Q: What does r²SCAN give for CLiO<sub>7</sub>PZr (space group P2<sub>1</sub>)?
A: The electron density of states mass is 11 m_e, the effective density of conduction states at 300 K is 9.6e+20 per cm³, the distance to the next conduction band is 0.00 eV, the hole mass is 20 m_e, the hole density of states mass is 13 m_e and the effective density of valence states at 300 K is 1.2e+21 per cm³.

Q: What does r²SCAN give for CeAcBeN3 (space group P21/m)?
A: The electron density of states mass is 1.2 m_e, the effective density of conduction states at 300 K is 3.2e+19 per cm³, the distance to the next conduction band is 0.22 eV, the hole mass is 1.2 m_e, the hole density of states mass is 2.6 m_e and the effective density of valence states at 300 K is 1e+20 per cm³.

Q: What does r2SCAN+rVV10 give for C<sub>2</sub>H<sub>5</sub>CuINS (space group P31c)?
A: The electron density of states mass is 1.1 m_e, the effective density of conduction states at 300 K is 2.9e+19 per cm³, the distance to the next conduction band is 0.53 eV, the hole mass is 1.9 m_e, the hole density of states mass is 3.9 m_e and the effective density of valence states at 300 K is 1.9e+20 per cm³.

Task: estimate the r²SCAN result for Ag<sub>2</sub>PuS<sub>6</sub>Sc<sub>2</sub> (space group C2/m).
Answer: electron density of states mass 12 m_e, effective density of conduction states at 300 K 1e+21 per cm³, distance to the next conduction band of its spin 0.13 eV, hole mass 1.2 m_e, hole density of states mass 2.2 m_e and effective density of valence states at 300 K 8.4e+19 per cm³

Q: What does r2SCAN+rVV10 give for In<sub>2</sub>STe<sub>3</sub>Zn (space group P1)?
A: The electron density of states mass is 0.29 m_e, the effective density of conduction states at 300 K is 3.9e+18 per cm³, the distance to the next conduction band is 0.67 eV, the hole mass is 0.53 m_e, the hole density of states mass is 1.2 m_e and the effective density of valence states at 300 K is 3.5e+19 per cm³.

Task: estimate the r2SCAN+rVV10 result for Cl<sub>6</sub>H<sub>2</sub>Pt (space group C2/c).
Answer: electron density of states mass 14 m_e, effective density of conduction states at 300 K 1.3e+21 per cm³, distance to the next conduction band 0.00 eV, hole mass 12 m_e, hole density of states mass 15 m_e and effective density of valence states at 300 K 1.4e+21 per cm³

Q: What does r2SCAN+U give for BaNiRuO₆ (space group No. 5)?
A: The electron density of states mass is 4.3 m_e, the effective density of conduction states at 300 K is 2.3e+20 per cm³, the distance to the next conduction band of its spin is 0.25 eV, the hole mass is 8.6 m_e, the hole density of states mass is 9.6 m_e and the effective density of valence states at 300 K is 7.5e+20 per cm³.

Task: estimate the r²SCAN result for CoRb<sub>2</sub>Rh<sub>2</sub>S<sub>4</sub> (space group Fmmm).
Answer: electron density of states mass 4.8 m_e, effective density of conduction states at 300 K 2.6e+20 per cm³, distance to the next conduction band of its spin 0.22 eV, distance to the conduction bottom of the other spin 0.36 eV, hole mass 1.7 m_e and hole density of states mass 1.4 m_e